Simulation summary

1. carlfriesite (CaTe<sub>3</sub>O<sub>8</sub>), p-type carriers: r²SCAN + SOC Seebeck coefficient at 900 K (doping 1e+18 per cm³) 759 μV/K, Seebeck coefficient at 900 K (doping 1e+19 per cm³) 560 μV/K, Seebeck coefficient at 900 K (doping 1e+20 per cm³) 362 μV/K, Seebeck coefficient at 900 K (doping 1e+21 per cm³) 159 μV/K
2. wurtzite BN, electron transport: r²SCAN + SOC Seebeck coefficient at 900 K (doping 1e+18 per cm³) -584 μV/K, Seebeck coefficient at 900 K (doping 1e+19 per cm³) -386 μV/K, Seebeck coefficient at 900 K (doping 1e+20 per cm³) -197 μV/K
3. Ba<sub>3</sub>Sb<sub>2</sub>P in No. 189, p-type carriers: r²SCAN + SOC (remark: The undoped crystal's own electrons and holes change the coefficient by 10 μV/K or more up to 10¹⁹ per cm³ at 600 K and up to 10²⁰ at 900 K, and the second set's often at heavier doping and lower temperature too. Those values, of which some even have their sign reversed, hang on the gap, and on giving electrons and holes the same relaxation time. r2SCAN usually makes a gap too narrow. HSE06 gives these bands a gap of 0.62 eV) Seebeck coefficient at 900 K (doping 1e+18 per cm³) -269 μV/K, Seebeck coefficient at 900 K (doping 1e+19 per cm³) -145 μV/K, Seebeck coefficient at 900 K (doping 1e+20 per cm³) 194 μV/K, Seebeck coefficient at 900 K (doping 1e+21 per cm³) 81 μV/K
4. AlGa<sub>2</sub>La<sub>3</sub>O<sub>9</sub> in No. 164, electron transport: HSE06 + SOC Seebeck coefficient at 900 K (doping 1e+18 per cm³) -601 μV/K, Seebeck coefficient at 900 K (doping 1e+19 per cm³) -404 μV/K, Seebeck coefficient at 900 K (doping 1e+20 per cm³) -213 μV/K, Seebeck coefficient at 900 K (doping 1e+21 per cm³) -76 μV/K
5. Ti<sub>2</sub>Ba<sub>3</sub>O<sub>7</sub> in No. 42, electron transport: r²SCAN + SOC Seebeck coefficient at 900 K (doping 1e+18 per cm³) -713 μV/K, Seebeck coefficient at 900 K (doping 1e+19 per cm³) -515 μV/K, Seebeck coefficient at 900 K (doping 1e+20 per cm³) -317 μV/K, Seebeck coefficient at 900 K (doping 1e+21 per cm³) -130 μV/K
6. SnHgRb<sub>2</sub>Te<sub>4</sub> in No. 121, electron transport: HSE06 + SOC Seebeck coefficient at 900 K (doping 1e+18 per cm³) -485 μV/K, Seebeck coefficient at 900 K (doping 1e+19 per cm³) -298 μV/K, Seebeck coefficient at 900 K (doping 1e+20 per cm³) -142 μV/K
7. Nb<sub>2</sub>MgO<sub>4</sub> in No. 57, electron transport: r²SCAN + SOC Seebeck coefficient at 900 K (doping 1e+18 per cm³) -766 μV/K, Seebeck coefficient at 900 K (doping 1e+19 per cm³) -569 μV/K, Seebeck coefficient at 900 K (doping 1e+20 per cm³) -371 μV/K, Seebeck coefficient at 900 K (doping 1e+21 per cm³) -179 μV/K
8. AgInP2Se6 in P-31c, electrons: r²SCAN + SOC (remark: The undoped crystal's own electrons and holes change the coefficient by 10 μV/K or more up to 10¹⁸ per cm³ at 900 K, and the second set's often at heavier doping and lower temperature too. Those values hang on the gap, and on giving electrons and holes the same relaxation time. r2SCAN usually makes a gap too narrow. HSE06 gives these bands a gap of 1.42 eV) Seebeck coefficient at 900 K (doping 1e+18 per cm³) -435 μV/K, Seebeck coefficient at 900 K (doping 1e+19 per cm³) -264 μV/K, Seebeck coefficient at 900 K (doping 1e+20 per cm³) -117 μV/K
9. Pt2Sc2O7 in Fd-3m, electrons: HSE06 + SOC Seebeck coefficient at 900 K (doping 1e+18 per cm³) -694 μV/K, Seebeck coefficient at 900 K (doping 1e+19 per cm³) -495 μV/K, Seebeck coefficient at 900 K (doping 1e+20 per cm³) -300 μV/K, Seebeck coefficient at 900 K (doping 1e+21 per cm³) -122 μV/K
10. Sn<sub>2</sub>S<sub>3</sub> in No. 11, electron transport: HSE06 + SOC Seebeck coefficient at 900 K (doping 1e+18 per cm³) -572 μV/K, Seebeck coefficient at 900 K (doping 1e+19 per cm³) -475 μV/K, Seebeck coefficient at 900 K (doping 1e+20 per cm³) -284 μV/K, Seebeck coefficient at 900 K (doping 1e+21 per cm³) -123 μV/K
11. CaSr<sub>2</sub>O<sub>3</sub> in No. 164, electron transport: HSE06 + SOC Seebeck coefficient at 900 K (doping 1e+18 per cm³) -660 μV/K, Seebeck coefficient at 900 K (doping 1e+19 per cm³) -462 μV/K, Seebeck coefficient at 900 K (doping 1e+20 per cm³) -268 μV/K, Seebeck coefficient at 900 K (doping 1e+21 per cm³) -102 μV/K
12. half-Heusler BiIrHf in No. 216, p-type carriers: r²SCAN + SOC (remark: The undoped crystal's own electrons and holes change the coefficient by 10 μV/K or more up to 10¹⁹ per cm³ at 300 K, up to 10²⁰ at 600 K and up to 10²⁰ at 900 K, and the second set's often at heavier doping and lower temperature too. Those values, of which some even have their sign reversed, hang on the gap, and on giving electrons and holes the same relaxation time. HSE06 gives these bands no gap) Seebeck coefficient at 900 K (doping 1e+18 per cm³) -15 μV/K, Seebeck coefficient at 900 K (doping 1e+19 per cm³) 9 μV/K, Seebeck coefficient at 900 K (doping 1e+20 per cm³) 162 μV/K, Seebeck coefficient at 900 K (doping 1e+21 per cm³) 126 μV/K
13. MgCu<sub>2</sub>O<sub>4</sub> in No. 88, electron transport: r²SCAN + SOC (remark: The undoped crystal's own electrons and holes change the coefficient by 10 μV/K or more up to 10¹⁹ per cm³ at 900 K, and the second set's often at heavier doping and lower temperature too. Those values hang on the gap, and on giving electrons and holes the same relaxation time. r2SCAN usually makes a gap too narrow) Seebeck coefficient at 900 K (doping 1e+18 per cm³) -412 μV/K, Seebeck coefficient at 900 K (doping 1e+19 per cm³) -485 μV/K, Seebeck coefficient at 900 K (doping 1e+20 per cm³) -328 μV/K, Seebeck coefficient at 900 K (doping 1e+21 per cm³) -143 μV/K
14. antiferrodistortive TiSrO<sub>3</sub>, p-type carriers: r²SCAN + SOC Seebeck coefficient at 900 K (doping 1e+18 per cm³) 849 μV/K, Seebeck coefficient at 900 K (doping 1e+19 per cm³) 650 μV/K, Seebeck coefficient at 900 K (doping 1e+20 per cm³) 452 μV/K, Seebeck coefficient at 900 K (doping 1e+21 per cm³) 255 μV/K
15. stannite SnCdCu<sub>2</sub>Te<sub>4</sub>, p-type carriers: HSE06 + SOC Seebeck coefficient at 900 K (doping 1e+18 per cm³) 2 μV/K, Seebeck coefficient at 900 K (doping 1e+19 per cm³) 339 μV/K, Seebeck coefficient at 900 K (doping 1e+20 per cm³) 209 μV/K, Seebeck coefficient at 900 K (doping 1e+21 per cm³) 82 μV/K
16. half-Heusler InLiGe, electron transport: r²SCAN + SOC (remark: The undoped crystal's own electrons and holes change the coefficient by 10 μV/K or more up to 10¹⁹ per cm³ at 600 K and up to 10²⁰ at 900 K, and the second set's often at heavier doping and lower temperature too. Those values hang on the gap, and on giving electrons and holes the same relaxation time. r2SCAN can close a real gap) Seebeck coefficient at 900 K (doping 1e+18 per cm³) -68 μV/K, Seebeck coefficient at 900 K (doping 1e+19 per cm³) -132 μV/K, Seebeck coefficient at 900 K (doping 1e+20 per cm³) -235 μV/K, Seebeck coefficient at 900 K (doping 1e+21 per cm³) -110 μV/K
17. Sr<sub>2</sub>BaSb<sub>2</sub> in No. 164, electron transport: HSE06 + SOC Seebeck coefficient at 900 K (doping 1e+18 per cm³) -678 μV/K, Seebeck coefficient at 900 K (doping 1e+19 per cm³) -481 μV/K, Seebeck coefficient at 900 K (doping 1e+20 per cm³) -286 μV/K, Seebeck coefficient at 900 K (doping 1e+21 per cm³) -116 μV/K
18. SnP<sub>3</sub> in No. 166, p-type carriers: HSE06 + SOC Seebeck coefficient at 900 K (doping 1e+18 per cm³) 7 μV/K, Seebeck coefficient at 900 K (doping 1e+19 per cm³) 7 μV/K, Seebeck coefficient at 900 K (doping 1e+20 per cm³) 7 μV/K, Seebeck coefficient at 900 K (doping 1e+21 per cm³) 5 μV/K
19. HgCdTe2 in P3m1, electrons: HSE06 + SOC Seebeck coefficient at 900 K (doping 1e+18 per cm³) -188 μV/K, Seebeck coefficient at 900 K (doping 1e+19 per cm³) -117 μV/K
20. Ga2Te2Se in Cc, holes: r²SCAN + SOC Seebeck coefficient at 900 K (doping 1e+18 per cm³) 631 μV/K, Seebeck coefficient at 900 K (doping 1e+19 per cm³) 436 μV/K, Seebeck coefficient at 900 K (doping 1e+20 per cm³) 251 μV/K, Seebeck coefficient at 900 K (doping 1e+21 per cm³) 103 μV/K
21. 1T-TiSe<sub>2</sub>, p-type carriers: r²SCAN + SOC (remark: The undoped crystal's own electrons and holes change the coefficient by 10 μV/K or more up to 10²⁰ per cm³ at 300 K, up to 10²¹ at 600 K and up to 10²¹ at 900 K, and the second set's often at heavier doping and lower temperature too. Those values, of which some even have their sign reversed, hang on the overlap, and on giving electrons and holes the same relaxation time. r2SCAN can close a real gap. HSE06 gives these bands no gap) Seebeck coefficient at 900 K (doping 1e+18 per cm³) -16 μV/K, Seebeck coefficient at 900 K (doping 1e+19 per cm³) -15 μV/K, Seebeck coefficient at 900 K (doping 1e+20 per cm³) -10 μV/K, Seebeck coefficient at 900 K (doping 1e+21 per cm³) 36 μV/K
22. SnSrO<sub>3</sub> in No. 74, p-type carriers: r²SCAN + SOC Seebeck coefficient at 900 K (doping 1e+18 per cm³) 820 μV/K, Seebeck coefficient at 900 K (doping 1e+19 per cm³) 621 μV/K, Seebeck coefficient at 900 K (doping 1e+20 per cm³) 423 μV/K, Seebeck coefficient at 900 K (doping 1e+21 per cm³) 226 μV/K
23. Mg6SiO8 in Fm-3m, electrons: HSE06 + SOC Seebeck coefficient at 900 K (doping 1e+18 per cm³) -515 μV/K, Seebeck coefficient at 900 K (doping 1e+19 per cm³) -319 μV/K, Seebeck coefficient at 900 K (doping 1e+20 per cm³) -141 μV/K
24. CaSr<sub>3</sub>O<sub>4</sub> in No. 221, p-type carriers: HSE06 + SOC Seebeck coefficient at 900 K (doping 1e+18 per cm³) 893 μV/K, Seebeck coefficient at 900 K (doping 1e+19 per cm³) 695 μV/K, Seebeck coefficient at 900 K (doping 1e+20 per cm³) 497 μV/K, Seebeck coefficient at 900 K (doping 1e+21 per cm³) 305 μV/K